First-principles data

Lu3BiO3 (C2/m), electron carriers by HSE06+SOC -> Seebeck coefficient at room temperature and a carrier concentration of 1e+18 cm⁻³ -685 μV K⁻¹, Seebeck coefficient at room temperature and a carrier concentration of 1e+19 cm⁻³ -488 μV K⁻¹, Seebeck coefficient at room temperature and a carrier concentration of 1e+20 cm⁻³ -291 μV K⁻¹, Seebeck coefficient at room temperature and a carrier concentration of 1e+21 cm⁻³ -97 μV K⁻¹
NaNbO3/KTaO3 on SrTiO3(001) by a dielectric-dependent hybrid+SOC (remark: this method failed a lab check: barrier for electrons) -> barrier height for electrons going from the first layer to the second layer 0.275 eV
Cu2CdGeS3Se (Cm), Bi substituting for Cd, 1 in 4 by HSE -> calculated width of the largest electronic gap close to EF 1.134 eV, calculated highest occupied to lowest unoccupied eigenvalue gap 0.000 eV
InAuSb2 (P3m1), (11-20) face, 6.4 Å film by SevenNet-l3i5 (machine-learned potential) -> γ_surf 0.18 J m-2
FeSi4As4 (P1) by r2SCAN shifted to the HSE06 gap -> refractive index in the long-wavelength limit 3.80, optical permittivity ε_opt 14.4, optical constant n at 589 nm 4.67, birefringence in the long-wavelength limit 0.206, optical anisotropy Δn (589 nm) 0.440, direct absorption onset at α = 1 μm⁻¹ 1.92 eV
beta-CrO(OH) (Pmn21), at 300 K by r2SCAN+U -> frequency at 50% cumulative lattice thermal conductivity 137 cm⁻¹, frequency at 90% cumulative lattice thermal conductivity 238 cm⁻¹
LaMnTeO6 (C2/c) by r2SCAN+U -> bulk modulus B0 136 GPa
In6GaBi2 (C2/m) by r2SCAN+rVV10 -> EFG tensor eigenvalue Vzz for Ga 2.96 ×10²¹ V/m², gallium electric field gradient (EFG) asymmetry parameter 0.80, size of the Ga NMR quadrupolar coupling CQ 12.2 MHz, highest Ga NQR frequency 6.73 MHz, EFG tensor eigenvalue Vzz for Bi -11.6 ×10²¹ V/m², bismuth electric field gradient (EFG) asymmetry parameter 0.80
γ-SeO2 (Pmc21) by r2SCAN+rVV10 and r2SCAN -> piezoelectric stress coefficient e33 maximized over crystal orientation 1.09 C/m², longitudinal d_max 37.0 pC/N, max. piezo charge constant d (shear mode) 68.1 pC/N, hydrostatic piezoelectric strain coefficient (magnitude) 23.7 pC/N, highest longitudinal piezoelectric coefficient g 426 mV m/N, max. coupling kt² 27.8 %
CuAg14Zn (Amm2) by r²SCAN -> mean net atomic charge of Cu from Bader analysis 0.08 e, mean net atomic charge of Ag from Bader analysis -0.03 e, mean net atomic charge of Zn from Bader analysis 0.31 e
RhPt8Al2 (C2/m) by WC -> density of electronic states g(E) within roughly 0.4 eV on either side of the Fermi level 0.844 states/eV per atom
Li5AlO4 (Pbca) by r²SCAN -> electron effective mass m* 0.61 m_e